Calculated properties

According to DFT-r2SCAN, Pd3AgB (Pm-3m) has a hull distance of 40 meV atom⁻¹, an E_coh of 4.45 eV/atom, an electronic DOS g(EF) of 0.09 per eV per atom, a bare Sommerfeld coefficient of 1.05 mJ/(mol K²) and a D_calc of 10.12 g/cc.
According to DFT-r2SCAN, Ti6SnSb (Amm2) has a hull distance of 10 meV atom⁻¹, an E_coh of 4.62 eV/atom, an electronic DOS g(EF) of 0.55 per eV per atom, a bare Sommerfeld coefficient of 10.32 mJ/(mol K²), a D_calc of 6.14 g/cc and a SOC-corrected formation energy of -0.383 eV/atom.
At the DFT-r2SCAN level, Ba2SrTeO6 (R-3) shows a constant-volume heat capacity (Cv, 50 K) of 58 J/(mol K), a constant-volume heat capacity (Cv, 100 K) of 111 J/(mol K), a constant-volume heat capacity (Cv, 200 K) of 172 J/(mol K), a constant-volume heat capacity (Cv, 298 K) of 203 J/(mol K), a constant-volume heat capacity (Cv, 600 K) of 235 J/(mol K) and a constant-volume heat capacity (Cv, 1000 K) of 244 J/(mol K).
According to PBEsol+DMFT, CoPt2AgAl4 (Pmmm) has an electronic specific heat coefficient of 14.888 mJ/(mol K²).
According to PBEsol+DMFT, Ru5Al2 (R-3m) (cell parameters taken from Fe5Al2) has an electronic specific heat coefficient of 33.432 mJ/(mol K²).
According to r2SCAN+rVV10, MnTiTe4 (P2/m) has a hull distance of 32 meV atom⁻¹, an E_coh of 3.65 eV/atom, an electronic DOS g(EF) of 0.43 per eV per atom, a bare Sommerfeld coefficient of 6.00 mJ/(mol K²), a D_calc of 6.13 g/cc and a SOC-corrected formation energy of -0.589 eV/atom.
According to DFT-r2SCAN, TiTa2Ir3 (Cmmm) has a hull distance of 26 meV atom⁻¹, an E_coh of 7.73 eV/atom, an electronic DOS g(EF) of 0.64 per eV per atom, a bare Sommerfeld coefficient of 9.06 mJ/(mol K²), a D_calc of 17.57 g/cc and a SOC-corrected formation energy of -0.736 eV/atom.
At the DFT-r2SCAN level, Ba2NbOS3 (Immm) shows a hull distance of 56 meV atom⁻¹, an E_coh of 5.42 eV/atom, an electronic DOS g(EF) of 0.20 per eV per atom, a bare Sommerfeld coefficient of 3.36 mJ/(mol K²) and a D_calc of 4.88 g/cc.
According to PBEsol+DMFT, Al5PtNi2 (I4/mmm) has an electronic specific heat coefficient of 4.920 mJ/(mol K²).
At the DFT-r2SCAN level, LaPtO3 (Pbcm) shows a constant-volume heat capacity (Cv, 50 K) of 25.0 J/(mol K), a constant-volume heat capacity (Cv, 100 K) of 52.5 J/(mol K), a constant-volume heat capacity (Cv, 200 K) of 85.5 J/(mol K), a constant-volume heat capacity (Cv, 298 K) of 102.0 J/(mol K), a constant-volume heat capacity (Cv, 600 K) of 118.0 J/(mol K) and a constant-volume heat capacity (Cv, 1000 K) of 122.0 J/(mol K).
At the r2SCAN+rVV10, harmonic level, MgBe4Se4S (R3m) (element: Mg) shows a ratio of upper to lower edge energy of the lowest-energy phonon gap with the r2SCAN meta-GGA (taken as 1 if gapless) of 1.04, a zero-point energy EZP from r2SCAN phonons of 57.4 meV atom⁻¹, a r²SCAN-calculated S_vib at 298 K of 223 J/(mol K), a r2SCAN Mg-projected mean phonon frequency ⟨ω⟩ of 290 cm-1, a mean force constant of Mg from dispersion-corrected r2SCAN of 144 N/m and a one-dimensional root-mean-square displacement of magnesium at 0 K from r2SCAN of 0.0574 Å.
According to DFT-r2SCAN, Er3NiGaS7 (P63) has a constant-volume heat capacity (Cv, 50 K) of 74 J/(mol K), a constant-volume heat capacity (Cv, 100 K) of 164 J/(mol K), a constant-volume heat capacity (Cv, 200 K) of 247 J/(mol K), a constant-volume heat capacity (Cv, 298 K) of 274 J/(mol K), a constant-volume heat capacity (Cv, 600 K) of 293 J/(mol K) and a constant-volume heat capacity (Cv, 1000 K) of 296 J/(mol K).